Computed values

* LiSnNO (Pmmn): DFT (PBEsol) unit cell volume (8 atoms) 85.40 Å³, volume per atom 10.67 Å³
* PbMnCl4 (I41/a): r²SCAN+U unit cell volume 635.0 Å³, number of formula units Z 4
* NaHoHf2O6 (Imm2): r²SCAN+rVV10 unit cell volume (Z = 2) 251.8 Å³
* LaYMgAl (P4mm): r2SCAN meta-GGA unit cell volume (4 atoms) 109.9 Å³
* C13H14N2O4S2 (P2_1): r²SCAN+rVV10 unit cell volume (Z = 2) 671.3 Å³, volume per atom 9.590 Å³
* In3As2Sb (P3m1): r2SCAN meta-GGA unit cell volume 183.0 Å³, number of atoms in the cell 6
* rock salt sodium bromide: DFT (PBEsol) unit cell volume (8 atoms) 207.0 Å³
* CrVO4-type iron vanadate: r2SCAN meta-GGA unit cell volume (24 atoms) 284.4 Å³
* thallium bismuth sulfide (TlBiS2) (R-3m): optB88-vdW unit cell volume (hexagonal axes) 330.0 Å³, number of atoms in the cell 12
* SnGe3Se4 (Pmmm): r2SCAN meta-GGA unit cell volume 187.6 Å³, number of atoms in the cell 8
* ZrGeTe4 (Cmc2_1): vdW-DF-cx unit cell volume 688.3 Å³, number of formula units Z 4, volume per atom 28.68 Å³
* NiB36N36 (P3m1): r²SCAN+rVV10 unit cell volume (Z = 1) 651.9 Å³
* niobium arsenide (NbAs) (I4_1md): r2SCAN meta-GGA unit cell volume 140.7 Å³, number of formula units Z 4
* Ag4Zn (C2/m): r2SCAN meta-GGA unit cell volume (Z = 2) 166.3 Å³, volume per atom 16.63 Å³
* ScIn2Se4 (R-3m): rev-vdW-DF2 unit cell volume (hexagonal axes) 583.1 Å³, number of formula units Z 3
* B20 PtAl: DFT (PBEsol) unit cell volume 115.4 Å³, number of atoms in the cell 8
* YSc2Al2N5 (Cm): DFT (PBEsol) unit cell volume (20 atoms) 215.6 Å³
* MgSn4Te5 (R-3m): PET-MAD-S 1.6 (machine-learned potential) unit cell volume (hexagonal axes) 939.6 Å³, number of atoms in the cell 30
* Zn2HfSnO6 (R3): DFT (PBE) unit cell volume (hexagonal axes, Z = 3) 356.1 Å³, volume per atom 11.87 Å³
* Ba3Tm4O9 (R3): DFT (PBEsol) unit cell volume (hexagonal axes, 48 atoms) 767.0 Å³
* Pd7Cd (Fm-3m): GFN1-xTB (tight binding) unit cell volume 509.8 Å³, number of atoms in the cell 32
* Ti3NbAl2Ru6 (C2/m): DFT (PBEsol) unit cell volume 336.9 Å³, number of formula units Z 2
* LiAlSiO4 (I-4): PET-MAD-S 1.6 (machine-learned potential) unit cell volume 160.9 Å³, number of atoms in the cell 14
* PtSi2 (Fm-3m): r2SCAN meta-GGA unit cell volume (Z = 4) 191.5 Å³, volume per atom 15.96 Å³